Simulation summary

r2SCAN meta-GGA predicts that SrPtZn2 in Cmcm (remark: metallic, and in good metals electrons carry most of the heat) has a ratio of bulk modulus to shear modulus of 2.42, a longitudinal sound velocity vL of 3.16 km s⁻¹, a transverse sound velocity of 1.63 km s⁻¹, an average elastic wave velocity vm of 1.82 km s⁻¹, a TD of 195 K and an amorphous limit of the lattice thermal conductivity of 0.46 W m⁻¹ K⁻¹.